Simulation summary

1. CuMg2TeO6 (P1): r2SCAN spontaneous polarization Ps 65.2 μC/cm², ferroelectric switching barrier (upper bound) 68.5 meV atom⁻¹, upper bound on the polar well depth 21.6 meV atom⁻¹, upper limit of the intrinsic coercive field 54.7 MV/cm, E_nonpolar − E_polar 21.6 meV atom⁻¹
2. heidornite (Na2Ca3B5O8(SO4)2(OH)2Cl), hole trapped by its own lattice distortion: r2SCAN trapping energy E_trap 1.17 eV, trap level above the valence band edge 2.95 eV, strain energy of the distorted lattice 1.78 eV
3. calcite-type GaBO3 (R-3c), +1.6% uniaxial strain along [0001]: PBEsol softest optical mode frequency at q = 0 (negative if unstable) 211.3 cm-1, lattice thermal conductivity (κxx + κyy + κzz)/3 at 300 K 15.04 W/(m K), lattice thermal conductivity κ⊥ (normal to c) at 300 K 14.84 W/(m K), lattice thermal conductivity in the c direction at 300 K 15.44 W/(m K), isotropic average of the lattice thermal conductivity tensor at 300 K in the absence of isotopic disorder 15.28 W/(m K)
4. 4H-SiC channel with an a-Sc0.6B0.4O1.5 dielectric: r2SCAN (remark: a learned potential made the glass) insulator density 2.78 g/cc, ε∞ of the gate dielectric 3.12
5. CrSn3Br2Cl6 (C2/m): r2SCAN+U+rVV10 shifted to the HSE06 gap RI at 589 nm (39° from the c axis) 2.16, refractive index along the b axis at 589 nm 2.25, index of refraction at 36° to the a-axis for a wavelength of 589 nm 2.31
6. Ba3P2O8(0001) with a Li2O(111) overlayer: r2SCAN+rVV10 work of separation W_sep 0.528 J/m^2, minimum atom–atom distance between film and substrate 2.16 Å, dipole potential step across the interface 0.916 eV
7. Mg5ZnTeS2Se3 (P1): OFR2 ΔEf -1.20 eV/atom
8. La2Rh4CuGa3 (P-4m2): r2SCAN zz component of the La electric-field-gradient tensor in its principal axis system -0.50 ×10²¹ V/m², EFG asymmetry (La) 0.05, La quadrupolar coupling constant CQ (absolute value) 2.48 MHz, highest-frequency La NQR line 0.531 MHz, zz component of the Cu electric-field-gradient tensor in its principal axis system -1.15 ×10²¹ V/m², EFG asymmetry (Cu) 0.00
9. HfAgGa (P-6m2): r2SCAN electron occupation of the 5d subshell per hafnium atom 3.1, occupied Hf 5d band center relative to the Fermi level -2.18 eV, electron occupation of the 4d subshell per silver atom 9.6, occupied Ag 4d band center relative to the Fermi level -5.65 eV, electron occupation of the 4s subshell per gallium atom 1.2, occupied Ga 4s band center relative to the Fermi level -6.88 eV
10. SrSF (C2/m): r2SCAN m*_DOS (electrons) 5.6 m₀, effective density of states in the conduction band at 300 K 3.3e+20 per cm³, splitting between the lowest and second-lowest conduction bands 1.74 eV, mh 3.1 m₀, hole DOS effective mass 5.1 m₀, effective DOS Nv (T = 300 K) 2.9e+20 per cm³
11. RbLi2Sb (R-3m): HSE06 electron effective mass m* 0.23 m₀
12. MoPd6Cu (P4/mmm): r2SCAN average Mo Bader charge 1.10 e, average Pd Bader charge -0.23 e, average Cu Bader charge 0.26 e
13. TaFe4B2 (Cmmm): r2SCAN ΔEf -0.28 eV/atom
14. M-type lutetium tantalate (C2/c), Mn substituting for Lu, 1/4 substitution: r2SCAN+rVV10 energy of substitution 6.29 eV
15. BiInSe3 (R3m): r2SCAN+rVV10 average self-force constant of Bi 97 N/m, average self-force constant of In 93 N/m, average self-force constant of Se 85 N/m
16. Bi2Sn2O7(110) with a PbS(110) overlayer: r2SCAN+rVV10 work of separation W_sep 0.42 J/m^2, minimum atom–atom distance between film and substrate 2.29 Å, dipole potential step across the interface 0.21 eV